Computed values

Within r2SCAN, TaNi4Pd (space group F-43m) is found to have a magnon bandwidth of 283 meV.